Computed values

Q: What does r2SCAN give for SrCa2UN4 (Fmm2)?
A: The conventional cell volume (32 atoms) is 502.7 Å³ and the volume per atom is 15.71 Å³.

Task: estimate the PET-OMat-S (machine-learned potential) result for BiNbO4 (Cmc21).
Answer: unit cell volume (24 atoms) 353.1 Å³ and volume per atom 14.71 Å³

Task: estimate the LAK result for GaSbO4 (P2/c).
Answer: volume of the unit cell (12 atoms) 129.4 Å³

Task: estimate the r2SCAN result for Li3Sc2 (I4/mmm).
Answer: conventional cell volume (10 atoms) 212.4 Å³